Calculated properties

| crystal | space group | functional | result |
|---|---|---|---|
| Cs6Po2Se | Immm, orthorhombic | r2SCAN+rVV10 shifted to the HSE06 gap | calculated excess of the optical onset over the energy gap 0.46 eV; photon energy hν at the 10 per micron onset of direct absorption 3.22 eV; α_direct at λ = 589 nm 0.00 per μm; ideal solar cell efficiency η (thickness L = 0.5 μm, direct absorption) 8.4 % |
| BaMnSn2Se4 | Cmcm, orthorhombic | r2SCAN+rVV10 shifted to the HSE06 gap | calculated excess of the optical onset over the energy gap 0.24 eV; photon energy hν at the 10 per micron onset of direct absorption 1.78 eV; α_direct at λ = 589 nm 16 per μm; ideal solar cell efficiency η (thickness L = 0.5 μm, direct absorption) 24.7 % |
| TlHgAuS2 | P2/c | r2SCAN+rVV10 shifted to the HSE06 gap | calculated excess of the optical onset over the energy gap 0.66 eV; photon energy hν at the 10 per micron onset of direct absorption 2.37 eV; α_direct at λ = 589 nm 6.0 per μm; ideal solar cell efficiency η (thickness L = 0.5 μm, direct absorption) 14.7 % |
| NaLa2USe6 | R3, rhombohedral | r2SCAN+rVV10 shifted to the HSE06 gap | calculated excess of the optical onset over the energy gap 0.30 eV; photon energy hν at the 10 per micron onset of direct absorption 2.78 eV; α_direct at λ = 589 nm 0.00 per μm; ideal solar cell efficiency η (thickness L = 0.5 μm, direct absorption) 10.0 % |
| AgCuTiSe3 | P2_1/m, monoclinic | r2SCAN shifted to the HSE06 gap | calculated excess of the optical onset over the energy gap 0.15 eV; photon energy hν at the 10 per micron onset of direct absorption 1.38 eV; α_direct at λ = 589 nm 35 per μm; ideal solar cell efficiency η (thickness L = 0.5 μm, direct absorption) 22.2 % |
| Na9U3Si4O20F2 | P2/m, monoclinic | r2SCAN+U shifted to the HSE06 gap | calculated excess of the optical onset over the energy gap 2.45 eV; photon energy hν at the 10 per micron onset of direct absorption 4.85 eV; α_direct at λ = 589 nm 0.00 per μm; ideal solar cell efficiency η (thickness L = 0.5 μm, direct absorption) 0.7 % |
| CdZnSn2As4 | I-4, tetragonal | r2SCAN+rVV10 shifted to the HSE06 gap | calculated excess of the optical onset over the energy gap 0.06 eV; photon energy hν at the 10 per micron onset of direct absorption 1.80 eV; α_direct at λ = 589 nm 23 per μm; ideal solar cell efficiency η (thickness L = 0.5 μm, direct absorption) 14.3 % |
| NaLa2AlS5 | Cmc2_1, orthorhombic | r2SCAN shifted to the HSE06 gap | calculated excess of the optical onset over the energy gap 0.50 eV; photon energy hν at the 10 per micron onset of direct absorption 3.94 eV; α_direct at λ = 589 nm 0.00 per μm; ideal solar cell efficiency η (thickness L = 0.5 μm, direct absorption) 7.4 % |
| Rb2NiAuBr6 | I4/mmm, tetragonal | r2SCAN+U+rVV10 shifted to the HSE06 gap | calculated excess of the optical onset over the energy gap 0.53 eV; photon energy hν at the 10 per micron onset of direct absorption 1.67 eV; α_direct at λ = 589 nm 24 per μm; ideal solar cell efficiency η (thickness L = 0.5 μm, direct absorption) 20.0 % |
| K3La3TiS8 | R-3m, rhombohedral | r2SCAN+rVV10 shifted to the HSE06 gap | calculated excess of the optical onset over the energy gap 0.07 eV; photon energy hν at the 10 per micron onset of direct absorption 2.74 eV; α_direct at λ = 589 nm 0.00 per μm; ideal solar cell efficiency η (thickness L = 0.5 μm, direct absorption) 11.6 % |
| KAg2HfF8 | P-1, triclinic | r2SCAN shifted to the HSE06 gap | calculated excess of the optical onset over the energy gap 0.01 eV; photon energy hν at the 10 per micron onset of direct absorption 1.27 eV; α_direct at λ = 589 nm 3.5 per μm; ideal solar cell efficiency η (thickness L = 0.5 μm, direct absorption) 21.6 % |
| K2RhF6 | P-3m1 | r2SCAN shifted to the HSE06 gap | calculated excess of the optical onset over the energy gap 0.11 eV; photon energy hν at the 10 per micron onset of direct absorption 2.48 eV; α_direct at λ = 589 nm 0.00 per μm; ideal solar cell efficiency η (thickness L = 0.5 μm, direct absorption) 5.8 % |
| MgCdIn4S8 | R3m, rhombohedral | r2SCAN shifted to the HSE06 gap | calculated excess of the optical onset over the energy gap 0.27 eV; photon energy hν at the 10 per micron onset of direct absorption 3.26 eV; α_direct at λ = 589 nm 1.6 per μm; ideal solar cell efficiency η (thickness L = 0.5 μm, direct absorption) 19.2 % |
| SrIrF6·2H2O | P2_1/c, monoclinic | r2SCAN shifted to the HSE06 gap | calculated excess of the optical onset over the energy gap 0.08 eV; photon energy hν at the 10 per micron onset of direct absorption 5.91 eV; α_direct at λ = 589 nm 0.00 per μm; ideal solar cell efficiency η (thickness L = 0.5 μm, direct absorption) 4.9 % |
| FrTiVF6 | Imma, orthorhombic | r2SCAN+U shifted to the HSE06 gap | calculated excess of the optical onset over the energy gap 0.25 eV; photon energy hν at the 10 per micron onset of direct absorption 2.23 eV; α_direct at λ = 589 nm 4.7 per μm; ideal solar cell efficiency η (thickness L = 0.5 μm, direct absorption) 16.3 % |
| Rb3Pa2UAs6 | C2/m, monoclinic | r2SCAN+rVV10 shifted to the HSE06 gap | calculated excess of the optical onset over the energy gap 0.41 eV; α_direct at λ = 589 nm 38 per μm; ideal solar cell efficiency η (thickness L = 0.5 μm, direct absorption) 21.4 % |